perovskite LaTmO3, T = 300 K
functional: DFT (r2SCAN)
a-axis lattice thermal conductivity: 2.8 W/mK
κph ∥ b: 2.8 W/mK
lattice thermal conductivity along [001]: 2.8 W/mK

Ba2Sc2O5 (space group Pbam), T = 600 K
functional: DFT (r2SCAN)
phonon thermal conductivity: 2.4 W/mK
isotope-pure lattice thermal conductivity (LTC): 2.4 W/mK
lattice thermal conductivity κL for 100 nm grains: 2.0 W/mK
lattice heat diffusivity: 0.95 mm²/s
volumetric heat capacity at constant volume: 2.52 MJ/(m³ K)
anharmonic phonon linewidth as a percentage of phonon frequency (weighted by heat capacity): 5.5

CoGaAlO4 (space group P4122), T = 300 K
functional: r²SCAN+U
a-axis lattice thermal conductivity: 19 W/mK
κph ∥ b: 19 W/mK
lattice thermal conductivity along [001]: 21 W/mK

CaNb2O6 (space group Pbcn), at 600 K
functional: DFT (r2SCAN)
a-axis lattice thermal conductivity: 2.0 W/mK
κph ∥ b: 1.8 W/mK
lattice thermal conductivity along [001]: 3.3 W/mK

Zn2Sn2As3P (space group C2), T = 600 K
functional: r²SCAN+rVV10
phonon thermal conductivity: 8.3 W/mK
isotope-pure lattice thermal conductivity (LTC): 8.4 W/mK
lattice thermal conductivity κL for 100 nm grains: 3.8 W/mK
lattice heat diffusivity: 5.0 mm²/s
volumetric heat capacity at constant volume: 1.68 MJ/(m³ K)
anharmonic phonon linewidth as a percentage of phonon frequency (weighted by heat capacity): 2.5

Ga4SnO8 (space group C2/m), at 600 K
functional: DFT (r2SCAN)
phonon thermal conductivity: 6.4 W/mK
isotope-pure lattice thermal conductivity (LTC): 6.5 W/mK
lattice thermal conductivity κL for 100 nm grains: 4.7 W/mK
lattice heat diffusivity: 2.0 mm²/s
volumetric heat capacity at constant volume: 3.28 MJ/(m³ K)
anharmonic phonon linewidth as a percentage of phonon frequency (weighted by heat capacity): 3.0

K2Co(H2P2O7)2·2H2O (space group P-1), T = 300 K
functional: r²SCAN+U
a-axis lattice thermal conductivity: 1.4 W/mK
κph ∥ b: 1.1 W/mK
lattice thermal conductivity along [001]: 1.3 W/mK

Cd2Zn2TeSe3 (space group C2), at 300 K
functional: r²SCAN+rVV10
phonon thermal conductivity: 4.8 W/mK
isotope-pure lattice thermal conductivity (LTC): 4.9 W/mK
lattice thermal conductivity κL for 100 nm grains: 2.4 W/mK
lattice heat diffusivity: 3.2 mm²/s
volumetric heat capacity at constant volume: 1.49 MJ/(m³ K)
anharmonic phonon linewidth as a percentage of phonon frequency (weighted by heat capacity): 1.9

BaSr2S3 (space group P-3m1), T = 300 K
functional: r²SCAN+rVV10
phonon thermal conductivity: 5.9 W/mK
isotope-pure lattice thermal conductivity (LTC): 5.9 W/mK
lattice thermal conductivity κL for 100 nm grains: 3.5 W/mK
lattice heat diffusivity: 4.3 mm²/s
volumetric heat capacity at constant volume: 1.36 MJ/(m³ K)
anharmonic phonon linewidth as a percentage of phonon frequency (weighted by heat capacity): 1.3

MnRh2S4 (space group Fd-3m), T = 600 K
functional: DFT (r2SCAN)
phonon thermal conductivity: 13 W/mK
isotope-pure lattice thermal conductivity (LTC): 13 W/mK
lattice thermal conductivity κL for 100 nm grains: 6.4 W/mK
lattice heat diffusivity: 5.8 mm²/s
volumetric heat capacity at constant volume: 2.24 MJ/(m³ K)
anharmonic phonon linewidth as a percentage of phonon frequency (weighted by heat capacity): 1.2

BiMnO3 (space group C2/c), T = 300 K
functional: r²SCAN+U
phonon thermal conductivity: 2.6 W/mK
isotope-pure lattice thermal conductivity (LTC): 2.6 W/mK
lattice thermal conductivity κL for 100 nm grains: 2.0 W/mK
lattice heat diffusivity: 0.94 mm²/s
volumetric heat capacity at constant volume: 2.73 MJ/(m³ K)
anharmonic phonon linewidth as a percentage of phonon frequency (weighted by heat capacity): 3.5

SrMgP3O2N5 (space group P21/c), T = 300 K
functional: DFT (r2SCAN)
a-axis lattice thermal conductivity: 3.8 W/mK
κph ∥ b: 4.3 W/mK
lattice thermal conductivity along [001]: 3.1 W/mK

ZnIn2Se2S2 (space group P1), at 600 K
functional: r²SCAN+rVV10
phonon thermal conductivity: 2.7 W/mK
isotope-pure lattice thermal conductivity (LTC): 2.8 W/mK
lattice thermal conductivity κL for 100 nm grains: 1.8 W/mK
lattice heat diffusivity: 1.7 mm²/s
volumetric heat capacity at constant volume: 1.61 MJ/(m³ K)
anharmonic phonon linewidth as a percentage of phonon frequency (weighted by heat capacity): 3.1

Ag2BeGeO4 (space group I-4), T = 300 K
functional: DFT (r2SCAN)
phonon thermal conductivity: 1.7 W/mK
isotope-pure lattice thermal conductivity (LTC): 1.7 W/mK
lattice thermal conductivity κL for 100 nm grains: 1.5 W/mK
lattice heat diffusivity: 0.66 mm²/s
volumetric heat capacity at constant volume: 2.64 MJ/(m³ K)
anharmonic phonon linewidth as a percentage of phonon frequency (weighted by heat capacity): 4.2

ZnGeO3 (space group C2/c), T = 300 K
functional: DFT (r2SCAN)
phonon thermal conductivity: 4.4 W/mK
isotope-pure lattice thermal conductivity (LTC): 4.4 W/mK
lattice thermal conductivity κL for 100 nm grains: 3.1 W/mK
lattice heat diffusivity: 1.6 mm²/s
volumetric heat capacity at constant volume: 2.77 MJ/(m³ K)
anharmonic phonon linewidth as a percentage of phonon frequency (weighted by heat capacity): 2.7

Sr3W2O9 (space group C2/c), T = 300 K
functional: DFT (r2SCAN)
phonon thermal conductivity: 1.7 W/mK
isotope-pure lattice thermal conductivity (LTC): 1.7 W/mK
lattice thermal conductivity κL for 100 nm grains: 1.6 W/mK
lattice heat diffusivity: 0.67 mm²/s
volumetric heat capacity at constant volume: 2.51 MJ/(m³ K)
anharmonic phonon linewidth as a percentage of phonon frequency (weighted by heat capacity): 4.3

Sr2FeF7 (space group P21/c), T = 300 K
functional: r²SCAN+U
phonon thermal conductivity: 1.6 W/mK
isotope-pure lattice thermal conductivity (LTC): 1.6 W/mK
lattice thermal conductivity κL for 100 nm grains: 1.5 W/mK
lattice heat diffusivity: 0.61 mm²/s
volumetric heat capacity at constant volume: 2.72 MJ/(m³ K)
anharmonic phonon linewidth as a percentage of phonon frequency (weighted by heat capacity): 5.6

Ga3AsSe3 (space group Cm), T = 600 K
functional: r²SCAN+rVV10
a-axis lattice thermal conductivity: 2.9 W/mK
κph ∥ b: 5.2 W/mK
lattice thermal conductivity along [001]: 2.7 W/mK

9R-BaMnO3, T = 600 K
functional: r²SCAN+U
a-axis lattice thermal conductivity: 3.0 W/mK
κph ∥ b: 3.0 W/mK
lattice thermal conductivity along [001]: 3.7 W/mK

PtF4 (space group Fdd2), T = 600 K
functional: DFT (r2SCAN)
phonon thermal conductivity: 1.9 W/mK
isotope-pure lattice thermal conductivity (LTC): 1.9 W/mK
lattice thermal conductivity κL for 100 nm grains: 1.6 W/mK
lattice heat diffusivity: 0.62 mm²/s
volumetric heat capacity at constant volume: 3.05 MJ/(m³ K)
anharmonic phonon linewidth as a percentage of phonon frequency (weighted by heat capacity): 5.9

YCoB2 (space group Pnma), T = 600 K
functional: DFT (r2SCAN)
a-axis lattice thermal conductivity: 10 W/mK
κph ∥ b: 12 W/mK
lattice thermal conductivity along [001]: 11 W/mK

TlEuMo2O8 (space group P4/nnc), T = 300 K
functional: DFT (r2SCAN)
phonon thermal conductivity: 1.1 W/mK
isotope-pure lattice thermal conductivity (LTC): 1.1 W/mK
lattice thermal conductivity κL for 100 nm grains: 1.0 W/mK
lattice heat diffusivity: 0.52 mm²/s
volumetric heat capacity at constant volume: 2.07 MJ/(m³ K)
anharmonic phonon linewidth as a percentage of phonon frequency (weighted by heat capacity): 4.6

Ca4NiO6 (space group R-3c), T = 300 K
functional: r²SCAN+U
a-axis lattice thermal conductivity: 4.8 W/mK
κph ∥ b: 4.8 W/mK
lattice thermal conductivity along [001]: 6.2 W/mK

CaNi3(P2O7)2 (space group P21/c), T = 300 K
functional: r²SCAN+U
a-axis lattice thermal conductivity: 3.2 W/mK
κph ∥ b: 3.1 W/mK
lattice thermal conductivity along [001]: 3.4 W/mK

YBiOS2 (space group P4/nmm), T = 300 K
functional: r²SCAN+rVV10
a-axis lattice thermal conductivity: 6.2 W/mK
κph ∥ b: 6.2 W/mK
lattice thermal conductivity along [001]: 1.6 W/mK

Cu2GaAlSe4 (space group I-42m), T = 600 K
functional: DFT (r2SCAN)
a-axis lattice thermal conductivity: 3.3 W/mK
κph ∥ b: 3.3 W/mK
lattice thermal conductivity along [001]: 2.6 W/mK

Ca2AgCuF8 (space group P-1), T = 300 K
functional: DFT (r2SCAN)
phonon thermal conductivity: 2.9 W/mK
isotope-pure lattice thermal conductivity (LTC): 2.9 W/mK
lattice thermal conductivity κL for 100 nm grains: 2.3 W/mK
lattice heat diffusivity: 1.1 mm²/s
volumetric heat capacity at constant volume: 2.72 MJ/(m³ K)
anharmonic phonon linewidth as a percentage of phonon frequency (weighted by heat capacity): 4.7

TiAl3 (space group I4/mmm), T = 600 K
functional: DFT (r2SCAN)
remark: metallic, and in good metals electrons carry most of the heat; by r2SCAN, their part is 53 W/(m K) at 300 K; the lattice part leaves out scattering by electrons, so may be too high
a-axis lattice thermal conductivity: 16 W/mK
κph ∥ b: 16 W/mK
lattice thermal conductivity along [001]: 6.5 W/mK

MnP2O8 (space group C2/c), T = 600 K
functional: r²SCAN+U
a-axis lattice thermal conductivity: 6.0 W/mK
κph ∥ b: 3.8 W/mK
lattice thermal conductivity along [001]: 2.9 W/mK

SrCa5S6 (space group C2/m), T = 600 K
functional: DFT (r2SCAN)
a-axis lattice thermal conductivity: 4.6 W/mK
κph ∥ b: 4.5 W/mK
lattice thermal conductivity along [001]: 4.8 W/mK

BaNd2PtO5 (space group P4/mbm), T = 300 K
functional: DFT (r2SCAN)
a-axis lattice thermal conductivity: 2.8 W/mK
κph ∥ b: 2.8 W/mK
lattice thermal conductivity along [001]: 3.3 W/mK

CsPO2S (space group P-1), T = 300 K
functional: r²SCAN+rVV10
a-axis lattice thermal conductivity: 0.49 W/mK
κph ∥ b: 0.39 W/mK
lattice thermal conductivity along [001]: 0.45 W/mK